First-principles data

Crystal	Space group	System	Method	Elastic strain energy [meV per atom]	Direction-averaged in-plane stress σ_ip (positive for tension) [GPa]
trigonal Cd₄Hg₂S₃Se₃	P3m1, trigonal	-0.8% biaxial strain parallel to (0001)	Stillinger-Weber (force field)	1.266	-0.972